Q: What does DFT (r2SCAN) give for Y2Pd3GaAl4 (P-4m2)?
A: The unscreened Drude plasma frequency ħω_p is 4.91 eV, the smallest eigenvalue of the unscreened plasma frequency tensor is 3.21 eV, the first (lowest) plasmon energy is 14.26 eV, the −Re(ε)/Im(ε) at a wavelength of 633 nm is 0.85, the opaque-surface solar absorptance α_sol is 36 % and the VLT (10 nm film) is 39 %.

Task: estimate the r2SCAN+rVV10 result for Ag4SbTe4 (C2/m).
Answer: DOS at the Fermi level 0.35 per eV per atom

Q: What does DFT (r2SCAN) give for MgHfIr4Zn2 (P4/mmm)?
A: The bulk modulus is 210 GPa.

Q: What does DFT (r2SCAN) give for SrAg2F6 (P2_1/m)?
A: The Pugh ratio (K/G) is 1.92, the speed of sound (longitudinal) is 3.75 km s⁻¹, the speed of sound (transverse waves) is 2.08 km s⁻¹, the average sound velocity is 2.32 km s⁻¹, the Debye characteristic temperature is 281 K and the κph,min is 0.73 W/m-K.

Task: estimate the DFT (PBEsol) result for LaPt3Al2 (P6/mmm).
Answer: atomic volume 18 Å^3/atom

Q: What does r2SCAN+rVV10 give for FrCaP (P4/nmm)?
A: The average net Bader charge per Fr atom is 0.67 e, the average net Bader charge per Ca atom is 1.39 e and the average net Bader charge per P atom is -2.05 e.

Q: What does DFT (r2SCAN) give for Zr4TaZn5 (P4/mmm)?
A: The net spin moment is 0.0 μB/atom.

Q: What does hybrid DFT (HSE06) give for Cd2MnI5Cl (Cm) (+3% [100] uniaxial strain, lateral dimensions fixed)?
A: The net spin moment is 0.6 μB/atom.

Q: What does r2SCAN+rVV10 and r2SCAN give for Hg3AsSe4I (P63mc)?
A: The maximum squared thickness-shear coupling factor is 1.0 %, the highest transverse thin-film piezoelectric coefficient e31,f is 0.14 C/m2 and the maximum energy harvesting figure of merit is 0.19 GPa.

Q: What does r2SCAN+rVV10 with HSE06 band edges give for cubic Cu (111) on top of orthorhombic Ca2Si (100), lattice match 2 (remark: this method failed a lab check: a barrier's change between two metals on one substrate)?
A: The electron injection barrier is -0.0282 eV and the hole injection barrier is 0.705 eV.

Q: What does r2SCAN shifted to the HSE06 gap give for Na3In3HfS8 (R-3m)?
A: The n(0) is 2.38, the ε∞ is 5.67, the index of refraction n for 589 nm light is 2.55, the long-wavelength refractive-index anisotropy is 0.194, the birefringence Δn at 589 nm is 0.284 and the direct absorption edge (α = 1 μm⁻¹) is 2.61 eV.

Q: What does DFT (r2SCAN) give for ZnSeO3 (Pbca) (at T = 600 K)?
A: The phonon frequency below which 50% of the heat is carried is 42 cm⁻¹ and the phonon frequency below which 90% of the heat is carried is 121 cm⁻¹.